DFT results

Th2Si(P2O7)3 (P-1) / GGA-PBEsol / unit cell volume: 431.1 Å³ / number of formula units Z: 1
Nb14Pd7Mo8Se8S32 (R3m) / r²SCAN / unit cell volume (hexagonal axes, 207 atoms): 3873 Å³ / volume per atom: 18.71 Å³
Ba2B2O5 (P21/c) / r²SCAN / unit cell volume (Z = 4): 571.0 Å³ / volume per atom: 15.86 Å³
CaInICl2 (Cmc21) / GGA-PBEsol / unit cell volume: 618.5 Å³ / number of atoms in the cell: 20
SrCN2 (Pnnm) / r²SCAN / unit cell volume (Z = 10): 678.8 Å³ / volume per atom: 16.97 Å³
Ti2CrN3 (I4/mmm) / LAK / unit cell volume (12 atoms): 115.8 Å³ / volume per atom: 9.646 Å³
In2AlN2As (Imm2) / r²SCAN / unit cell volume: 206.6 Å³ / number of atoms in the cell: 12 / volume per atom: 17.22 Å³
Sr(OH)2 (Imm2) / r²SCAN+rVV10 / unit cell volume: 112.4 Å³ / number of atoms in the cell: 10
Pt2SSe (P-6m2) / GGA-PBE / unit cell volume: 72.10 Å³ / number of atoms in the cell: 4
NaPb (P4/mmm) / GGA-PBE / unit cell volume (Z = 1): 58.10 Å³
KTbO2 (R-3m) / r²SCANh / unit cell volume (hexagonal axes, 12 atoms): 193.9 Å³ / volume per atom: 16.16 Å³
AgGaS2 (Pmn21) / r²SCAN / unit cell volume (Z = 2): 174.3 Å³ / volume per atom: 21.78 Å³
HfZrGe2As2 (P4mm) / GGA-PBEsol / unit cell volume: 109.2 Å³ / number of formula units Z: 1
ZrSnO4 (I-4m2) / GGA-PBEsol / unit cell volume: 168.9 Å³ / number of atoms in the cell: 12
TiNbGeSi3 (C222) / r²SCAN+D3(BJ)-ATM / unit cell volume (24 atoms): 348.6 Å³ / volume per atom: 14.52 Å³
InGa5Sb6 (Cm) / PET-MAD-S 1.6 (machine-learned potential) / unit cell volume: 718.0 Å³ / number of atoms in the cell: 24 / volume per atom: 29.92 Å³